DFT results

HfFe2Ni3 (Imm2, orthorhombic) was studied in PBEsol+DMFT, where its electronic specific heat coefficient Cel/T equals 153.36 mJ/(mol K²).
Within DFT (r2SCAN), RhCuAuIn (Pmmm, orthorhombic) is found to have an E_hull of 43 meV/atom, a cohesive energy Ec of 4.03 eV/atom, a Fermi-level density of states of 0.21 per eV per atom, a Sommerfeld parameter γ from the bare DOS at EF of 2.04 mJ/(mol K²), a mass per unit volume of 12.72 g cm⁻³ and a heat of formation with spin-orbit effects included of -0.252 eV/atom.
CaMg14Cu (Amm2, orthorhombic) was studied in DFT (r2SCAN), where its E_hull equals 75 meV/atom, its cohesive energy Ec equals 1.84 eV/atom, its Fermi-level density of states equals 0.39 per eV per atom, its Sommerfeld parameter γ from the bare DOS at EF equals 14.9 mJ/(mol K²) and its mass per unit volume equals 2.03 g cm⁻³.
Au2AgCoIn2 (C2, monoclinic) was studied in PBEsol+DMFT (remark: not the ground state), where its electronic specific heat coefficient Cel/T equals 20.826 mJ/(mol K²).
La2Pd5Zn2 (P4/mmm, tetragonal) was studied in DFT (r2SCAN), where its E_hull equals 72 meV/atom, its cohesive energy Ec equals 4.20 eV/atom, its Fermi-level density of states equals 0.44 per eV per atom, its Sommerfeld parameter γ from the bare DOS at EF equals 9.45 mJ/(mol K²) and its mass per unit volume equals 9.19 g cm⁻³.
AgHfSi2O7 (C2, monoclinic) was studied in DFT (r2SCAN), where its CV at 50 K equals 35 J/(mol K), its CV at 100 K equals 81 J/(mol K), its CV at 200 K equals 148 J/(mol K), its CV at 298 K equals 189 J/(mol K), its CV at 600 K equals 243 J/(mol K) and its CV at 1000 K equals 262 J/(mol K).
Within r2SCAN+rVV10, amorphous Ta72Si28 oxide (remark: a learned potential made the glass) is found to have a phonon contribution to the entropy at 300 K of 2.26 k_B per atom and a ZPVE of 80.2 meV/atom.
BaCr2(P2O7)2 (P-1) was studied in r2SCAN+U, where its entropy of lattice vibrations at 50 K equals 21 J/(mol K), its entropy of lattice vibrations at 100 K equals 76 J/(mol K), its entropy of lattice vibrations at 200 K equals 204 J/(mol K), its entropy of lattice vibrations at 298 K equals 319 J/(mol K), its entropy of lattice vibrations at 600 K equals 594 J/(mol K) and its entropy of lattice vibrations at 1000 K equals 836 J/(mol K).